First-principles data

Calculations on Ti5ON4 (Immm) with DFT-r2SCAN yield an interband ε2 (0.5 eV) of 54, an interband ε2 (0.75 eV) of 17, an interband ε2 (1 eV) of 9.8, an interband ε2 (1.25 eV) of 6.8, an interband ε2 (1.5 eV) of 5.2 and an interband ε2 (2 eV) of 3.6.